Calculations on kyawthuite (BiSbO4) (C2/c) with QSGW with the vertex yield an Eg (QSGW with vertex corrections) of 5.18 eV and a vertex-corrected QSGW direct band gap of 5.51 eV.